Calculated properties

DFT (r2SCAN) run on TiNbVN3 (Cm) finished: e-ph coupling constant = 0.406, mean free path of electrons at 300 K = 3.252 nm
r2SCAN+rVV10 run on C12H10Cu3N36O2 (P-1) finished: Nv at 300 K = 8.1e+20 per cm³, VB1–VB2 splitting in the spin channel of the VBM = 0.34 eV, ΔE to VB top of opposite spin = 0.31 eV
hybrid DFT (HSE06) run on double perovskite NaPr₂IrO₆, (010)-oriented surface, outermost layer O, subsurface O and Pr, from the bulk band edges (remark: 4f levels left out) finished: surface EA = 3.77 eV
DFT (r2SCAN) run on α-beryllium dihydride (Ibam, #72), at a temperature of 300 K finished: 50% quantile of the κL-weighted phonon frequency distribution = 137 cm-1, 90% quantile of the κL-weighted phonon frequency distribution = 323 cm-1
DFT (PBEsol) run on cubic PbZrO3 (Pm-3m) finished: ΔHf = -2.52 eV atom⁻¹
DFT (PBEsol) run on Co5 Rh1 (P4/mmm, #123), at the lattice parameters of RhCu₅ (remark: without LO-TO splitting) finished: ω_max(Γ) = 234 cm-1
r2SCAN + SOC run on Dy1 Se2 Tl1 (R3̄m, #166), p-type transport finished: largest ratio of power factor to scattering time at 300 K = 2.4 ×10¹⁰ W/(m K² s), largest ratio of power factor to scattering time at 600 K = 6.6 ×10¹⁰ W/(m K² s), largest ratio of power factor to scattering time at 900 K = 12 ×10¹⁰ W/(m K² s)
DFT (LDA) run on Ni11 Si5 (Pm3̄m, #221) finished: electronic DOS in a window of about ±0.4 eV centered on the Fermi energy = 0.576 states/eV per atom
r2SCAN + SOC run on wurtzite zinc monosulfide, p-type transport finished: thermoelectric power at 600 K and a carrier density of 1e+18 cm⁻³ = 668 μV K⁻¹, thermoelectric power at 600 K and a carrier density of 1e+19 cm⁻³ = 470 μV K⁻¹, thermoelectric power at 600 K and a carrier density of 1e+20 cm⁻³ = 278 μV K⁻¹
DFT (r2SCAN) run on indium monophosphide (InP), C replacing P paired with Mg replacing In (remark: the host may rearrange around C_P–Mg_In(+2)) finished: metastable (2+/+) double donor level above the valence band = -0.09 eV
r2SCAN+U+rVV10 run on Co2 Ni1 O6 (C2/m, #12) finished: electron effective mass along [010] = 3.2 m_0, electron effective mass at 24° from c* = 6.8 m_0, me* along [101̄] = 14 m_0
hybrid DFT (HSE06) run on Al1 Co1 Rh2 (P4/mmm, #123) finished: calculated band gap = 0.00 eV